BaSrTi2O6 (BST 50/50) in Cm, No. 8 by rigid-ion Morse (force field) (remark: doubtful) -> unit-cell volume (20 atoms) 249.0 Å³
SrHfN2 in I-42d, No. 122 by r2SCAN -> conventional cell volume 281.4 Å³, number of formula units Z 4